DFT results

r2SCAN predicts that Ca3AgO4 [Pm-3m] (remark: has imaginary modes) has a minimum phonon frequency (negative if imaginary) of -282 cm⁻¹.

r2SCAN predicts that tetragonal BaPtAuSn2 [No. 129] has a formation energy per atom of -0.78 eV atom⁻¹.

r2SCAN predicts that tetragonal ScMg2Zn3 [No. 123] has an unscreened Drude plasma frequency ħω_p of 5.50 eV, a minimum principal-axis bare plasma energy ħω_p,min of 5.06 eV, a lowest plasmon frequency of 12.70 eV, a localized surface plasmon resonance quality factor −ε_1/ε_2 at 633 nm of 0.50, an α_s (opaque sample) of 29 % and a T_vis of a 10 nm film of 22 %.

r2SCAN gives monoclinic La3Y4S8 [No. 12] an elastic stiffness constant C11 of 186 GPa, an elastic stiffness constant C12 of 23.1 GPa, an elastic stiffness constant C13 of 24.6 GPa, an elastic stiffness constant C22 of 183 GPa, an elastic stiffness constant C23 of 26.4 GPa and an elastic stiffness constant C33 of 182 GPa.